Simulation summary

When C36 MgNi2 in P63/mmc is calculated with DFT (r2SCAN), the μ0M is 0.17 T and the degree of spin polarisation at the Fermi energy is -42 %.